DFT results

| crystal | symmetry | case | theory | remark | result |
|---|---|---|---|---|---|
| Cr3Sn2Se8 | C2/m | - | MACE-MPA-0 (machine-learned potential) | - | formation enthalpy -0.4 eV per atom |
| vanadium(IV) chloride (VCl4) | P-1 | - | r²SCAN+U+rVV10 | - | ratio of bulk to shear moduli (K/G) 1.60; longitudinal wave speed cL 2.63 km s⁻¹; speed of sound (transverse waves) 1.53 km s⁻¹; mean sound speed 1.70 km s⁻¹; characteristic Debye temperature Θ 167 K; glass limit of κ_lat 0.34 W/m·K |
| LaHBr2 | P63/mmc | - | r²SCAN with spin–orbit coupling | - | spin splitting ΔEVB 0.00 meV; spin-splitting parameter α of the valence band 0.00 eV Å; spin-orbit-induced spin splitting in the conduction band 0.00 meV; spin-splitting coefficient αCB 0.00 eV Å |
| Zn3CdBeSe5 | Imm2 | - | r²SCAN | - | minimum optical phonon frequency ω_min at the Γ point (imaginary modes negative) 40.56 cm^-1; mean electronic dielectric constant ε∞ 6.296; long-wavelength refractive index n∞ averaged over polarisation directions 2.509 |
| FePt4 | I4/m | - | r²SCAN | - | K0 247 GPa |
| Ir2Ni | Immm | - | PBEsol+DMFT at 600 K with a fixed double counting, paramagnetic | - | gap in the paramagnetic DMFT spectral function 0.0 eV; DMFT mass enhancement 1/Z 1.20; coefficient of the T-linear electronic heat capacity per formula unit in DMFT 8.1 mJ/(mol K²); largest instantaneous local magnetic moment along one axis from DMFT 1.04 μ_B; largest long-time local moment (z component, paramagnetic DMFT) 0.10 μ_B |
| P42/mnm MgF2(110) on R-3m CuInO2(01-12) | - | - | r²SCAN+rVV10 with HSE06 band edges | - | valence band offset ΔEv (positive if lower in CuInO2) -5.09 eV; conduction band offset ΔEc (positive if lower in CuInO2) 2.85 eV |
| RuAg3F7 | Cm | - | r²SCAN | - | K0 42 GPa |
| Cu2AgF8 | I222 | - | HSE | - | maximum absolute local magnetic moment on Ag (atomic-sphere integration) 0.66 μ_B |
| GaLaSe2 | P21 | - | GGA-PBEsol | - | minimum optical phonon frequency ω_min at the Γ point (imaginary modes negative) 20.82 cm^-1 |
| Ge(111)/NiGe(101) heterointerface with As atoms occupying Ge sites | - | 1.79×10¹⁴ per cm² | r²SCAN | a lone dopant may differ; an idealized interface; this method failed its lab check | segregation energy from bulk Ge -1.31 eV; segregation energy from bulk NiGe -0.58 eV; dopant energy difference (NiGe interior minus Ge interior) -0.73 eV; change in electron barrier height upon doping 0.02 eV |
| PtRb2Te2 | Immm | - | r²SCAN+rVV10 | - | mass-specific isochoric heat capacity at 298 K 0.197 J/g·K |
| SnN2F4 | P-1 | - | r²SCAN | - | bandgap (r2SCAN, SOC not included) 4.70 eV |
| Mo3SnS2Se6 | P3m1 | - | LDA | - | DOS within ~0.4 eV of EF 0.191 states/eV per atom |
| SmCu4Al8 | I4/mmm | - | r²SCAN | - | 5d-projected electron count per Sm site in the occupied bands 2.7; samarium 5d band centre (filled states only, Fermi level at zero) -2.85 eV; 3d-projected electron count per Cu site in the occupied bands 9.7; copper 3d band centre (filled states only, Fermi level at zero) -4.36 eV; 3p-projected electron count per Al site in the occupied bands 2.3; aluminum 3p band centre (filled states only, Fermi level at zero) -4.38 eV |
| cuprous aluminum tetrabromide (CuAlBr4) | P-42c | Mg substituting for Al | r²SCAN+rVV10 with HSE06 band edges | further charges may be stable | spectral width of the emission at T = 300 K (e⁻ capture, initial q = 0) 0.28 eV |
| HgP2H4 | Cc | - | r²SCAN | - | Bader partial charge averaged over Hg sites 0.01 e; Bader partial charge averaged over P sites 1.00 e; Bader partial charge averaged over H sites -0.50 e |
| FeCo2Si | P4/mmm | on the lattice of FeCo2Ga | LDA | - | local orbital moment on the most magnetic species 0.100 μ_B |
| Sr2IO6 | P4/mnc | - | HSE | - | maximum absolute local magnetic moment on O (atomic-sphere integration) 0.24 μ_B |
| amorphous Ti55Bi45 oxide | - | - | r²SCAN+rVV10 | a learned potential made the glass | amorphous limit of thermal conductivity (Cahill–Pohl) at 300 K 0.78 W/m·K; high-temperature minimum thermal conductivity (Cahill model) 0.85 W/m·K; longitudinal elastic wave speed 4.26 km s⁻¹; transverse sound velocity 2.26 km s⁻¹ |
| Ruddlesden-Popper Zr2Ba3S7 | P42/mnm | - | GGA-PBE | - | formation enthalpy -1.9 eV per atom |
| moncheite (platinum ditelluride) | - | - | HSEsol | without LO-TO splitting | highest phonon wavenumber at q = 0 (without LO–TO splitting) 181 cm^-1 |
| diamond (carbon) | - | complex of a substitutional Ge dopant and a substitutional Be dopant | HSE | at or just beyond a band edge in HSE06 | (+/0) CTL above the VBM -0.04 eV; (+/0) CTL below the CBM 5.34 eV |
| MnPbNa2Cl6 | R3 | neutral Na-site vacancy (site 1 of 2), 30-atom cell | r²SCAN+rVV10 | - | net magnetic moment of the simulation cell (spin only) 14 μ_B; highest spin moment of any atom 4.555 μ_B |